DFT results

| Compound | System | Theory | S at carrier concentration 1e+18 cm⁻³ and T = 600 K [μV K⁻¹] | S at carrier concentration 1e+19 cm⁻³ and T = 600 K [μV K⁻¹] | S at carrier concentration 1e+20 cm⁻³ and T = 600 K [μV K⁻¹] | S at carrier concentration 1e+21 cm⁻³ and T = 600 K [μV K⁻¹] |
|---|---|---|---|---|---|---|
| orthorhombic diruthenium trisilicide | free carriers (electrons) | HSE06 with spin–orbit coupling | -653 | -455 | -260 | -84 |
| cubic sodium tetrathioantimonate | free carriers (electrons) | r²SCAN with spin–orbit coupling | -643 | -446 | -260 | -118 |